Simulation summary

compound & symmetry & method & reflectivity for light of wavelength 450 nm [%] & reflectivity for light of wavelength 550 nm [%] & reflectivity for light of wavelength 633 nm [%] & reflectivity for light of wavelength 650 nm [%] \\
\hline
NaCuZrTe$_2$S & C2/m & r2SCAN & 33 & 41 & 37 & 37 \\